Simulation summary

| Formula | Space group | Case | Functional | Remark | Result | measured |
|---|---|---|---|---|---|---|
| Os₂Sr₆ON₆ | R3̄ | 189Os Mössbauer spectrum | r2SCAN | - | Os Mössbauer isomer shift with respect to the ¹⁸⁹Ir source -2.60 mm/s | - |
| Ba₂Si₃O₈ | P2₁ | O vacancy (VO), site 2a at 0.5 0.36 0.71, in the growth that favours it most | r2SCAN with HSE06 band edges | further charges may be stable | midgap formation energy 0.85 eV | - |
| Pd₃ScIn₂ | P4/mmm | - | BEEF-vdW | - | DOS within ~0.2 eV of EF 0.493 states/eV per atom; GH 36.93 GPa; Young's modulus (Voigt–Reuss–Hill average) 98.62 GPa; elastic stiffness constant C11 132.0 GPa; elastic stiffness constant C12 87.05 GPa; elastic stiffness constant C13 80.37 GPa | - |
| NpSb₂ | Cmce | (110) surface plane, 8.6 Å film | PBEsol | - | mean nearest-neighbour distance 2.996 Å; film thickness measured between the outermost atomic centers 6.452 Å; shortest nearest-neighbor distance 2.934 Å | - |
| RuScPb₂O₆ | C2/m | - | r2SCAN | - | B0 168 GPa | - |
| Mo₃S₃SeTe₂ | Cm | ultrathin sheet, 2 layers | HSE06+D3 | - | cleavage energy 0.41 J/m² | - |
| LaHg2 | P6/mmm | - | rev-vdW-DF2 | - | theoretical density 11.50 g/cm3; energy relative to competing phases -16 meV/atom; electronic density of states at the Fermi level N(EF) 0.74 per eV per atom | - |
| C₄H₆ | C2/m | -0.75% biaxial strain in the (001) plane | LDA | - | V/N 7.6 Å³ per atom | - |
| RhSc₆Se₂ | P6̄2m | - | r2SCAN | - | volume scaling exponent of the magnetic moment 1.64; bulk modulus of elasticity 82.2 GPa | - |
| 2H-TaS₂ | P6₃/mmc | As replacing Ta (AsTa), 1 in 8 | HSE06+D3(BJ) | doubtful: the cells may differ in a second way, such as a distortion that only some of them made, so their differences needn't come from the stated change | DOS within ~0.4 eV of EF 0.325 states/eV per atom | - |
| Si-B-P-O glass (cation ratio Si:B:P = 55:24:21) | - | - | r2SCAN+rVV10 | a learned potential made the glass; the cells have voids | harmonic vibrational heat capacity per unit mass at 500 K 1.00 J g⁻¹ K⁻¹; harmonic vibrational heat capacity per unit mass at 600 K 1.08 J g⁻¹ K⁻¹ | - |
| ScYO₃ | P6₃cm | hole self-trapping | r2SCAN | - | energy gain upon self-trapping 0.38 eV; energy level above the valence band maximum 1.46 eV; lattice distortion energy 1.08 eV; migration barrier 0.29 eV | - |
| ordered Zr₀.₅Ti₀.₅As | P6̄m2 | - | r2SCAN | - | real dielectric function ε1(633 nm) -0.25; imaginary part of the dielectric function at 633 nm 15 | - |
| MgPd3Au4 | C222 | - | r2SCAN | - | real dielectric function ε1(633 nm) -7.4; imaginary part of the dielectric function at 633 nm 16 | - |
| PtGaAlTl₆O₈ | F4̄3m | - | MACE-MPA-0 (machine-learned potential) | - | B0 76 GPa | - |
| VCa₂O₄ | P2₁/c | - | r2SCAN+U | - | me*[010] 5.3 m₀; electron m* at 2° relative to the a axis 9.2 m₀ | - |
| Ag₅Pd₆Nb | Cmmm | - | r2SCAN | - | average interband ε₂ between 800 and 2500 nm 36 | - |
| Ga₂BAs₂Sb | P3m1 | - | PET-OMAD-S (machine-learned potential) | - | formation enthalpy 0.04 eV per atom | - |
| Ni5(SeO3)4Br2 | P-1 | - | r2SCAN+U | - | Néel temperature TN 27 K; mean-field transition temperature TMF 48 K; θCW -29 K; magnon bandwidth 16 meV; maximum magnon velocity 2.0 km s⁻¹; lowest magnon velocity 0.81 km s⁻¹ | - |
| Y3Rh2Cu | P4/mmm | - | r2SCAN | - | B0 98 GPa | - |
| K2Be2O3 | P21/c | - | r2SCAN | - | E_hull 13 meV/atom; cohesive energy 4.85 eV per atom; theoretical density 2.58 g/cm3 | - |
| Ca/Si(110) stack | - | - | r2SCAN with HSE06 band edges | - | n-type Schottky barrier height 0.568 eV; p-type Schottky barrier height 0.551 eV | Ca on Si: Schottky barrier for electrons 0.4 eV (300 K, n-type, highest reported value) |
| junction between Al₀.₃₇₅Ga₀.₆₂₅As₀.₈₁₂₅Sb₀.₁₈₇₅ and In₀.₅₆₂₅Al₀.₁₂₅Ga₀.₃₁₂₅As (substrate: InP(001)) | - | - | HSE06+SOC | - | Ec(In₀.₅₆₂₅Al₀.₁₂₅Ga₀.₃₁₂₅As) - Ec(Al₀.₃₇₅Ga₀.₆₂₅As₀.₈₁₂₅Sb₀.₁₈₇₅) -0.508 eV; Ev(Al₀.₃₇₅Ga₀.₆₂₅As₀.₈₁₂₅Sb₀.₁₈₇₅) - Ev(In₀.₅₆₂₅Al₀.₁₂₅Ga₀.₃₁₂₅As) 0.129 eV; theoretical energy gap of Al₀.₃₇₅Ga₀.₆₂₅As₀.₈₁₂₅Sb₀.₁₈₇₅ 1.149 eV; theoretical energy gap of In₀.₅₆₂₅Al₀.₁₂₅Ga₀.₃₁₂₅As 0.771 eV | - |
| LaTaN2S | P4mm | - | r2SCAN | - | basal-plane hole effective mass 1.1 m₀; mh* along c 23 m₀ | - |
| RuBa₃N₃ | Cmcm | - | r2SCAN | - | (ρλ)_max (worst transport axis) 378 ×10⁻¹⁶ Ω m² | - |
| CoY₅Te₄ | I4/m | - | r2SCAN+rVV10 shifted to the HSE06 gap | - | RI at 589 nm (polarization ⊥ c) 3.50; refractive index nc at 589 nm 3.32 | - |
| ZnSc3GaAl2O10 | P21/c | - | r2SCAN | - | modulus of rigidity (G) 87 GPa; modulus of elasticity 225 GPa | - |
| PbIrNb | F4̄3m | on the lattice of NbIrSn | HSE12s | - | theoretical minimum vertical band gap 2.006 eV | - |
| Ti5Co8Rh2In5 | I4/mmm | - | r2SCAN+DMFT at 600 K with a fixed double counting, paramagnetic | - | DMFT bandgap Eg in the PM phase 0.0 eV; maximum root-mean-square z component of the instantaneous local moment in DMFT 1.56 μB | - |
| Li on BeTe(001) | - | - | r2SCAN | - | interfacial energy γ -2.70 J/m² | - |
| rock salt-structured MgO(110)–Hf(0001) interface | - | - | r2SCAN+rVV10 with HSE06 band edges | - | n-type Schottky barrier height 2.19 eV | - |
| Ca2Ni3AlSi4 | P-4m2 | - | r2SCAN | - | width of the photon-energy range with hyperbolic dispersion 0.00 eV; average interband ε₂ between 800 and 2500 nm 29 | - |